{"formula": "Nb3Ru3Pd2", "sg": "Pmmm, #47", "xc": "DFT-r2SCAN", "mean atomic volume [Å³/atom]": 15.3}
{"formula": "La3YS6", "sg": "P3m1", "case": "-1.5% biaxial strain in the (11-20) plane", "xc": "DFT-r2SCAN", "mean atomic volume [Å³/atom]": 25.7}
{"formula": "TaGe", "sg": "I4_1md, #109", "xc": "SevenNet-l3i5 (machine-learned potential)", "remark": "doubtful: it relaxed to a cell whose proportions differ from the given one's by over 8%", "mean atomic volume [Å³/atom]": 17.8}
{"formula": "HT-TiPtGe", "xc": "DFT-r2SCAN", "mean atomic volume [Å³/atom]": 15.6}